DFT results

When L12 InPt3 (Pm-3m, #221) is calculated with r²SCAN+D3(BJ)+SOC, the enthalpy of formation is -0.41 eV per atom. When Bi3Mg2Nb3O14 (R-3m) is calculated with DFT-r2SCAN, the enthalpy of formation is -2.36 eV per atom.